First-principles data

crystal, symmetry, system, method, remark, result
tetragonal PtBaK2O4, I-4m2, (001) in-plane biaxial strain of +1%, DFT (r2SCAN), -, DOS within ~0.2 eV of EF 1.398 states/eV per atom; strain energy Es 1.954 meV atom⁻¹; direction-averaged in-plane stress σip (positive for tension) 1.774 GPa
tetragonal Ti2Si, I4/mcm, same cell size and shape as Ti2Ge, DFT-PBEsol, -, DOS within ~0.2 eV of EF 0.588 states/eV per atom; G_VRH 92.89 GPa; isotropic Young's modulus in the Voigt–Reuss–Hill (VRH) scheme 223.0 GPa; elastic modulus C11 220.5 GPa; elastic modulus C12 89.65 GPa; elastic modulus C13 64.36 GPa
tetragonal Au5Ti3, P4/mmm, -, rSCAN, -, DOS within ~0.2 eV of EF 0.614 states/eV per atom; DOS spin polarization near EF 24.29 %; highest spin magnetic moment among all atomic sites 0.763 μ_B
trigonal Ti3SSe5, P3m1, at a pressure of 2 GPa, r2SCAN+D3(BJ), -, DOS within ~0.2 eV of EF 0.242 states/eV per atom
NbNiSi3, Cmmm, +0.8% uniaxial strain along [001], DFT-PBEsol, -, DOS within ~0.2 eV of EF 0.494 states/eV per atom; strain energy Es 0.537 meV atom⁻¹; uniaxial stress (tension positive) 1.538 GPa
hexagonal SnCu2Mg4Ge, P-6m2, -, HSE12, -, DOS within ~0.2 eV of EF 0.259 states/eV per atom
tetragonal AuFe4Ti5, P4/mmm, -, WC, -, DOS within ~0.2 eV of EF 0.501 states/eV per atom
monoclinic Pt6Ru2Cr, C2/m, -, DFT (LDA), not the ground state, DOS within ~0.2 eV of EF 1.265 states/eV per atom; DOS spin polarization near EF 9.53 %; highest spin magnetic moment among all atomic sites 1.391 μ_B
CrB-type molybdenum monoboride, -, (010) in-plane biaxial strain of +0.5%, WC, -, DOS within ~0.2 eV of EF 0.455 states/eV per atom; mean carrier speed at the Fermi energy 5.749 10⁵ m/s
TaZr2TiN4, Pmm2, -, r2SCAN+SOC, -, DOS within ~0.2 eV of EF 0.363 states/eV per atom
hexagonal Co2La(11-20) surface, P6/mmm, slab thickness = 9.7 Å, AM05, -, DOS within ~0.2 eV of EF 1.360 states/eV per atom; DOS spin polarization near EF -49.91 %; highest spin magnetic moment among all atomic sites 1.109 μ_B
tetragonal Ga2Ni2La, I4/mmm, same cell size and shape as LaAg2Ga2, DFT (r2SCAN), -, DOS within ~0.2 eV of EF 0.759 states/eV per atom
CoPt3Al4, R3, at 4.5 GPa, r2SCAN+rVV10, -, DOS within ~0.2 eV of EF 0.569 states/eV per atom
monoclinic ordered Hf0.6Zr0.4N, C2/m, same cell size and shape as Hf3Nb2N5, DFT (r2SCAN), -, DOS within ~0.2 eV of EF 0.293 states/eV per atom
trigonal Al2GaN2P, P3m1, uniaxial [11-20] strain of -1.5%, DFT (LDA), -, DOS within ~0.2 eV of EF 0.095 states/eV per atom; strain energy Es 1.768 meV atom⁻¹; uniaxial stress (tension positive) -2.705 GPa
tetragonal PdMoHf2, P4/mmm, -, DFT (r2SCAN), -, "DOS within ~0.2 eV of EF 0.643 states/eV per atom; mean carrier speed at the Fermi energy 4.396 10⁵ m/s; direction-averaged ωp 4.736 eV; bare in-plane plasma frequency ωp,ab 4.972 eV; unscreened plasma frequency along c 4.224 eV; direction-averaged resistivity scaling figure of merit (ρ0λ) 11.99 10⁻¹⁶ Ω m²"
rhombohedral TiIn2KCl6, R3, uniaxial [1-100] strain of -3%, WC, -, DOS within ~0.2 eV of EF 0.698 states/eV per atom; DOS spin polarization near EF 100 %; highest spin magnetic moment among all atomic sites 0.950 μ_B
hexagonal BiAuEu, P63/mmc, same cell size and shape as EuCuBi, hybrid DFT (HSE06), -, DOS within ~0.2 eV of EF 0.065 states/eV per atom; DOS spin polarization near EF 77.03 %; highest spin magnetic moment among all atomic sites 6.715 μ_B
tetragonal Pd4FeMn3, P4/mmm, -, hybrid DFT (HSE06), not the ground state, DOS within ~0.2 eV of EF 0.264 states/eV per atom; DOS spin polarization near EF -28.94 %; highest spin magnetic moment among all atomic sites 4.356 μ_B
hexagonal PdTiGe, P-6m2, -, hybrid DFT (HSE06), -, DOS within ~0.2 eV of EF 0.304 states/eV per atom; G_VRH 66.28 GPa; isotropic Young's modulus in the Voigt–Reuss–Hill (VRH) scheme 175.4 GPa; elastic modulus C11 289.4 GPa; elastic modulus C12 164.6 GPa; elastic modulus C13 85.41 GPa
rhombohedral Mo2Zr2WC5, R3m, same cell size and shape as WTi2Mo2C5, GAM, -, DOS within ~0.2 eV of EF 0.490 states/eV per atom
tetragonal Pd4Ti, I4/m, same cell size and shape as TiCu4, HSEsol, -, DOS within ~0.2 eV of EF 0.611 states/eV per atom
rhombohedral SiSTe, R-3m, -, rev-vdW-DF2, -, DOS within ~0.2 eV of EF 0.362 states/eV per atom
rhombohedral ordered AlAs0.4Sb0.6, R-3m, uniaxial [0001] strain of +2%, DFT-PBEsol, -, DOS within ~0.2 eV of EF 0.380 states/eV per atom; strain energy Es 2.042 meV atom⁻¹; uniaxial stress (tension positive) 1.596 GPa